Computed values

GeSiO₄ (space group Cmmm), +2% (001) biaxial strain, out-of-plane dimension fixed; r2SCAN; energy relative to the unstrained cell: 10.79 meV/atom; mean in-plane stress, positive in tension: 10.21 GPa